Compound; Symmetry; System; Theory; Remark; Result
SrPd4Ag8; I4/mmm, #139; -; r2SCAN; -; "states at the Fermi level per eV per atom of its element (Sr 4d) 0.24; states at the Fermi level per eV per atom of its element (Pd 4d) 0.24; states at the Fermi level per eV per atom of its element (Ag 4d) 0.041"
Fe4Al3; I4/mmm, #139; -; r2SCAN; -; "shear modulus 75.4 GPa; Young's modulus 192 GPa; Poisson ratio 0.27; density 5.67 g/cm³; hydrostatic bulk modulus 142 GPa; universal anisotropy index 1.9"
Sr2YInS5; Cmc21, #36; -; r2SCAN; -; "powder d 5.24 pm/V; largest d with pump and harmonic polarised alike 8.97 pm/V; Miller ratio 0.058 pm/V"
Nb4InC2Se; P-6m2, #187; -; r2SCAN; -; states at the Fermi level 0.37 per eV per atom
TlHoSe2; R-3m, #166; -; r2SCAN+rVV10; -; mean electron mass 0.74 electron masses
Cs2BaPbSb2; Pmc21, #26; -; r2SCAN+rVV10; -; computed least direct gap with spin-orbit coupling 0.42 eV
Hf2ON2; P1, #1; C_{N}, site 1a at 0.5 0.26 0.03; HSE06; further charges may be stable; "transition level above valence band (+3/-1) 1.18 eV; transition level below conduction band (+3/-1) 1.98 eV"
SrAu2SiSe4; I222, #23; -; r2SCAN+rVV10; -; volume 26 Å³ per atom